{"formula": "cesium rubidium lanthanum fluoride (Cs2RbLaF6)", "sg": "P2_1/c, #14", "xc": "r²SCAN shifted to the HSE06 gap", "onset of direct absorption at 1 per μm [eV]": 8.57, "computed onset above band gap [eV]": 0.42, "onset of direct absorption at 10 per μm [eV]": 9.23, "direct absorption at 589 nm [per μm]": 0.00, "efficiency of an ideal solar cell 0.5 μm thick by direct absorption [%]": 0.0}